Computed values

compound  space group  theory  mean Bader charge (Ti) [e]  mean Bader charge (Nb) [e]  mean Bader charge (Mo) [e]
MoNb$_{3}$Ti  Cm, No. 8  r²SCAN  0.98  -0.03  -0.88